LiAlSn [P6_3mc] by PBE -> cell volume (Z = 4) 264.1 Å³
Li2AgAl [F-43m] by optPBE-vdW -> cell volume (16 atoms) 253.0 Å³
Sb4SeS [P-3m1] by PBE+D3(BJ) -> cell volume 317.9 Å³, number of atoms in the cell 12
BaPt3B [P4mm] by r2SCAN -> cell volume (5 atoms) 87.75 Å³
cesium potassium antimonide [Fm-3m] by PBEsol -> cell volume (16 atoms) 625.9 Å³, volume per atom 39.12 Å³
fergusonite yttrium niobate [C2/c] by PBEsol -> cell volume 289.6 Å³, number of formula units Z 4, volume per atom 12.07 Å³
Mg2Sc6N [Fm-3m] by PBEsol -> cell volume 740.7 Å³, number of atoms in the cell 36
NbVW2Si2C6 [Cm] by PET-OMAD-S (machine-learned potential) -> cell volume (24 atoms) 283.6 Å³, volume per atom 11.82 Å³
SrInB2O6 [R-3] by r2SCAN -> cell volume (hexagonal axes) 376.4 Å³, number of atoms in the cell 30
Cd2SbP2I [C2/c] by r²SCAN+rVV10 -> cell volume (Z = 4) 649.2 Å³, volume per atom 27.05 Å³
PtNi3Si2 [P-6m2] by MS0 -> cell volume 70.10 Å³, number of formula units Z 1, volume per atom 11.68 Å³
α-tellurium dioxide by PBE+D3 -> cell volume (12 atoms) 178.3 Å³
NaLi2RuF6 [R3] by r2SCAN -> cell volume (hexagonal axes) 339.3 Å³, number of atoms in the cell 30
MgCdSeTe [R3m] by PBEsol+D3(BJ) -> cell volume (hexagonal axes) 348.2 Å³, number of formula units Z 3
La2TiNbGe2 [P-4m2] by MACE-MPA-0 (machine-learned potential) -> cell volume 139.2 Å³, number of formula units Z 1
PbAg2SiS3Se [P1] by r2SCAN -> cell volume 185.8 Å³, number of formula units Z 1
Ga3Al2BAs6 [P3m1] by r2SCAN -> cell volume 256.0 Å³, number of formula units Z 1, volume per atom 21.33 Å³
BaZn6Si2 [P4/mmm] by r2SCAN -> cell volume 161.9 Å³, number of formula units Z 1
lanthanum disilicide [I4/mmm] by PET-OMat-S (machine-learned potential) -> cell volume 153.4 Å³, number of atoms in the cell 6
BiSb3SeTe5 [Cm] by PET-MAD-S 1.6+D3(BJ) (machine-learned potential) -> cell volume (Z = 2) 649.8 Å³
beta-silver aluminate by SevenNet-l3i5+D3(BJ) (machine-learned potential) -> cell volume (Z = 4) 205.4 Å³
CsRbSiBrI5 [Imm2] by PBEsol -> cell volume 692.0 Å³, number of atoms in the cell 18, volume per atom 38.44 Å³
Nb2VB6 [R-3m] by r2SCAN -> cell volume (hexagonal axes) 237.9 Å³, number of atoms in the cell 27, volume per atom 8.813 Å³
CdPbAs2 [I-42d] by PBEsol -> cell volume (16 atoms) 472.4 Å³
Li2CdSiSe3Te [Cm] by PET-MAD-S 1.6 (machine-learned potential) -> cell volume (Z = 2) 406.0 Å³
IrRh [R-3m] by TM -> cell volume (hexagonal axes) 83.35 Å³, number of atoms in the cell 6
Tl3VF7 [Cm] by PBE+U -> cell volume 451.7 Å³, number of atoms in the cell 22
Ca2CrN3 [P-1] by HSE06 -> cell volume 162.4 Å³, number of formula units Z 2
Ba3Zn7O10 [Pnnm] by r2SCAN -> cell volume (Z = 4) 1091 Å³
ThSi2-type barium digermanide [I4_1/amd] by rMS-RPBEl -> cell volume 346.5 Å³, number of atoms in the cell 12
A15 triniobium aluminide by r2SCAN -> cell volume (8 atoms) 139.3 Å³
ordered In0.2Al0.8As0.4Sb0.6 [Cm] by PBEsol -> cell volume (20 atoms) 553.6 Å³